Calculated properties

With DFT (r2SCAN), we obtain for the (1 1 0) surface plane of calcium palladium oxide (CaPd3O4) (space group Pm-3n, No. 223) (outermost layer CaO2, subsurface Pd) a work function of 4.41 eV.